Simulation summary

crystal, space group, method, bulk modulus [GPa]
hexagonal Cr3Ta4, P6/mmm, HSE06 hybrid DFT, 240
orthorhombic AgCuZn6, Pmm2, r2SCAN meta-GGA, 108
tetragonal MoNi2Ru, I-4m2, r2SCAN meta-GGA, 273
tetragonal Ni4P3Y, P4/mmm, r2SCAN meta-GGA, 167